Computed values

Cd2Ge2As3P (C2, #5), start: r²SCAN, carriers: electrons / G₀W₀@r²SCAN, with spin-orbit coupling where it matters, averaged at 300 K / mean electron mass by G0W0: 0.06 mₑ